Calculated properties

[r²SCAN] InZrTaO6 (space group P-31c): in-plane electron effective mass m*ab = 0.76 m₀, electron effective mass me* along the c direction = 1.0 m₀
[r²SCAN] Tl2InTaS5 (space group C2/m): crystal density = 6.20 g/cm3, energy relative to the most stable decomposition products = 46 meV atom⁻¹, cohesive energy (E_coh) = 4.06 eV per atom
[r²SCAN] CePaN2Te (space group I4mm): effective mass of electrons = 0.86 m₀
[r²SCAN] V2Rh3Pt3 (space group Pm): single-crystal elastic constant C46 = -1.2 GPa
[r²SCAN] CoNiPt2 (space group Pmmm): resistivity × MFP, worst axis = 10.2 ×10⁻¹⁶ Ω m², degree of spin polarization of the current = 42 %
[optB88-vdW] tetradymite-type Bi2Te2Se: volume per atom = 34 Å3/atom
[PBEsol+DMFT] NiZrO3 (space group R-3), (10-10) plane strained biaxially by +1.5%, remaining dimensions unchanged: maximum long-time d-shell magnetic moment in the paramagnetic phase = 1.891 μ_B, instantaneous d-shell moment (maximum over sites) = 1.923 μ_B
[r²SCAN] NaBrF4 (space group I-4): net magnetic moment μ = 0.0 μB per atom
[r2SCAN+rVV10] Cs3FeS3 (space group Cmce): E above hull = 0.0 meV atom⁻¹, cohesive energy (E_coh) = 3.58 eV per atom, crystal density = 3.93 g/cm3
[HSE] Ge3TeSe2 (space group P3m1), arsenic-on-germanium substitution (AsGe), Wyckoff position 1b at (1/3, 2/3, 0.32): donor level (+/0) above Ev = 0.69 eV, donor level (+/0) below Ec = 0.00 eV
[HSE] Chevrel-phase YbMo6S8: calculated direct band gap = 0.08 eV
[r2SCAN+rVV10] CsScGeBr6 (space group P312): m*_DOS (electrons) = 27 m₀, NC (300 K) = 3.6e+21 cm^-3, energy separation to the next conduction band = 0.00 eV, hole effective mass = 12 m₀, hole DOS mass mdh = 19 m₀, effective density of states at the valence band edge at room temperature = 2e+21 cm^-3
[r²SCAN] Y6Au5 (space group Immm): electronic DOS at the Fermi energy = 0.66 per eV per atom
[r²SCAN] CoRh2Ir (space group I-4m2): electric field gradient Vzz at Co = 4.33 ×10²¹ V/m², electric field gradient asymmetry η at the cobalt nucleus = 0.00, magnitude of e²qQ/h at the Co site = 44.0 MHz, maximum cobalt nuclear quadrupole resonance (NQR) frequency = 9.42 MHz
[r²SCAN] ZnP2 (space group Pna21), (100) surface, ending in Zn over P: surface energy = 0.6 J/m²
[r2SCAN+rVV10] LiMnUSe4 (space group Imma): formation energy from the elements = -1.2 eV per atom